[r²SCAN] Be4OsSi (No. 216): number of interstitial electrons per formula unit = 1.48